Simulation summary

C4H13Na5O16P2 [C2/c]
functional: r2SCAN+rVV10
mean Bader atomic volume of sodium: 8.5 Å^3
mean Bader atomic volume of hydrogen: 3.1 Å^3
mean Bader atomic volume of carbon: 6.4 Å^3
mean Bader atomic volume of phosphorus: 2.9 Å^3
mean Bader atomic volume of oxygen: 17.1 Å^3

Sc2Mg3Ag2Au [P-4m2]
functional: r²SCAN
mean Bader atomic volume of scandium: 12.6 Å^3
mean Bader atomic volume of magnesium: 9.1 Å^3
mean Bader atomic volume of silver: 35.5 Å^3
mean Bader atomic volume of gold: 31.6 Å^3

Mg2PSe [Cmmm]
functional: r²SCAN
mean Bader atomic volume of magnesium: 6.5 Å^3
mean Bader atomic volume of phosphorus: 32.7 Å^3
mean Bader atomic volume of selenium: 39.2 Å^3

CuPtFe2 [P4/mmm]
functional: r²SCAN
mean Bader atomic volume of iron: 10.8 Å^3
mean Bader atomic volume of platinum: 18.6 Å^3
mean Bader atomic volume of copper: 11.2 Å^3

InZn5Sc6 [Immm]
functional: r²SCAN
mean Bader atomic volume of scandium: 12.5 Å^3
mean Bader atomic volume of zinc: 24.8 Å^3
mean Bader atomic volume of indium: 30.5 Å^3

C3H10I3NO3Pb [C2]
functional: r2SCAN+rVV10
mean Bader atomic volume of nitrogen: 12.0 Å^3
mean Bader atomic volume of hydrogen: 4.3 Å^3
mean Bader atomic volume of lead: 26.8 Å^3
mean Bader atomic volume of carbon: 7.5 Å^3
mean Bader atomic volume of oxygen: 18.8 Å^3
mean Bader atomic volume of iodine: 51.3 Å^3

Ni3Sc2Si4 [Cmce]
functional: r²SCAN
mean Bader atomic volume of scandium: 10.4 Å^3
mean Bader atomic volume of nickel: 13.5 Å^3
mean Bader atomic volume of silicon: 14.9 Å^3

In2Ba3I8 [C2/m]
functional: r2SCAN+rVV10
mean Bader atomic volume of barium: 29.6 Å^3
mean Bader atomic volume of indium: 33.2 Å^3
mean Bader atomic volume of iodine: 58.8 Å^3

Zr5InS8 [Cm]
functional: r²SCAN
mean Bader atomic volume of indium: 32.5 Å^3
mean Bader atomic volume of zirconium: 13.3 Å^3
mean Bader atomic volume of sulfur: 26.7 Å^3

UKS3 [Pm-3m]
functional: r2SCAN+rVV10
mean Bader atomic volume of potassium: 23.0 Å^3
mean Bader atomic volume of uranium: 18.1 Å^3
mean Bader atomic volume of sulfur: 32.4 Å^3

GaCoMn2N [C2/m]
functional: r²SCAN
mean Bader atomic volume of manganese: 10.8 Å^3
mean Bader atomic volume of cobalt: 11.6 Å^3
mean Bader atomic volume of gallium: 16.7 Å^3
mean Bader atomic volume of nitrogen: 8.9 Å^3

V2OF5 [P1]
functional: r2SCAN+U
mean Bader atomic volume of vanadium: 7.3 Å^3
mean Bader atomic volume of oxygen: 14.9 Å^3
mean Bader atomic volume of fluorine: 14.0 Å^3